DFT results

BaSiTeO₆ (P312, trigonal) | r²SCAN+rVV10 | volume of the conventional unit cell (9 atoms): 124.2 Å³